Q: What does MPB, on r2SCAN+rVV10 with the gap of HSE06 give for Mg2CaAs2 (space group P-3m1)?
A: The least pitch of two waveguides at 1550 nm is 1311 nm.